Calculated properties

Y2PtGe2 (space group No. 127)
functional: r²SCAN
interband ε2 (0.5 eV): 30
interband ε2 (0.75 eV): 20
interband ε2 (1 eV): 19
interband ε2 (1.25 eV): 19
interband ε2 (1.5 eV): 15
interband ε2 (2 eV): 19

Sr2Mg6Si3 (space group No. 189)
functional: r²SCAN
interband ε2 (3 eV): 18
interband ε2 (5 eV): 4.0